Simulation summary

DFT (r2SCAN) gives Cu₃HfSe₄ (P4̄3m, no. 215) a volume of the conventional unit cell (Z = 1) of 184.5 Å³. DFT (PBEsol) predicts that Ba₃S₂Se (P3̄m1, no. 164) has a volume of the conventional unit cell (Z = 1) of 197.8 Å³. SevenNet-0 (machine-learned potential) gives BaKH₃ (Pm3̄m, no. 221) a volume of the conventional unit cell of 103.2 Å³ and a number of formula units Z of 1. hybrid DFT (HSE06) predicts that BaPtNiAs2 (I-4m2) has a volume of the conventional unit cell (10 atoms) of 213.5 Å³.